Calculations on Na₂SnO₂ (sodium stannite) in C2/m with vdW-DF-cx yield a unit cell volume of 332.4 Å³, a number of formula units Z of 4 and a volume per atom of 16.62 Å³.

Calculations on HfZn₂Al in P4/mmm with DFT-PBEsol yield a conventional cell volume (4 atoms) of 63.45 Å³.

Calculations on Cs₂RbInF₆ in Fm3̄m with PET-MAD-S 1.6 (machine-learned potential) yield a cell volume V of 844.1 Å³ and a number of formula units Z of 4.

With DFT-r2SCAN, we obtain for NbPd6In in P4/mmm a conventional cell volume of 124.8 Å³ and a number of formula units Z of 1.

Calculations on Sb2Se3 in C2/m with rev-vdW-DF2 yield a cell volume V of 270.6 Å³, a number of atoms in the cell of 10 and a volume per atom of 27.06 Å³.

With LAK, we obtain for beta-triniobium octabromide a unit-cell volume (hexagonal axes, Z = 6) of 1814 Å³ and a volume per atom of 27.49 Å³.

Calculations on La₂ScAlO₆ in P4/mmm with MACE-MPA-0 (machine-learned potential) yield a volume of the unit cell (10 atoms) of 122.9 Å³.

With PBE+D3(BJ), we obtain for SnSiTe in P4/nmm a volume of the unit cell of 143.6 Å³ and a number of formula units Z of 2.

Calculations on Y3ScO6 in Cm with MACE-MPA-0 (machine-learned potential) yield a volume of the conventional unit cell of 267.6 Å³, a number of atoms in the cell of 20 and a volume per atom of 13.38 Å³.

With DFT-r2SCAN, we obtain for Y₃Au₂Al in P4/mmm a cell volume of 139.6 Å³ and a number of atoms in the cell of 6.

With r2SCAN+rVV10, we obtain for C₉H₁₅NO₃ in P2₁ a unit cell volume of 460.3 Å³ and a number of atoms in the cell of 56.

With rev-vdW-DF2, we obtain for SnHgSeTe in Pmn2₁ a unit cell volume of 235.8 Å³ and a number of atoms in the cell of 8.

With MACE-MPA-0 (machine-learned potential), we obtain for La5Sb3 in P63/mcm a unit-cell volume of 524.8 Å³, a number of atoms in the cell of 16 and a volume per atom of 32.80 Å³.

Calculations on TaZn₇ in Fm3̄m with DFT-r2SCAN yield a unit cell volume (Z = 4) of 474.6 Å³ and a volume per atom of 14.83 Å³.

Calculations on Ta₈Nb₂Pt in C2/m with DFT-PBEsol yield a cell volume of 380.9 Å³, a number of atoms in the cell of 22 and a volume per atom of 17.32 Å³.

Calculations on Mg4Rh5Ir in P4/mmm with DFT-r2SCAN yield a cell volume V (10 atoms) of 146.0 Å³.

With DFT-PBE, we obtain for Cu₂PbGeSe₄ in I4̄ a unit-cell volume of 417.0 Å³ and a number of formula units Z of 2.

With DFT-r2SCAN, we obtain for Li₃AgZn in P2₁/m a unit-cell volume of 156.6 Å³ and a number of atoms in the cell of 10.

Calculations on KIn₃Ga₂O₈ in R3̄m with DFT-r2SCAN yield a volume of the unit cell (hexagonal axes) of 518.7 Å³ and a number of formula units Z of 3.

Calculations on Ni₄Mg₃In₅ in P4̄3m with PET-OMat-S (machine-learned potential) yield a unit cell volume (12 atoms) of 235.1 Å³ and a volume per atom of 19.60 Å³.

Calculations on WRhCoCu in F4̄3m with MACE-MPA-0 (machine-learned potential) yield a unit cell volume (16 atoms) of 212.6 Å³ and a volume per atom of 13.29 Å³.

Calculations on Ba₂LuScAu₂Te₆ in C2/m with DFT-PBEsol yield a cell volume V of 708.7 Å³ and a number of atoms in the cell of 24.

Calculations on Ga₂BAs₃ in P3m1 with MACE-MPA-0 (machine-learned potential) yield a unit-cell volume (6 atoms) of 123.1 Å³ and a volume per atom of 20.52 Å³.

With PET-OMat-S (machine-learned potential), we obtain for Cs₂CoF₅ in P4/mmm a volume of the unit cell (Z = 1) of 174.1 Å³.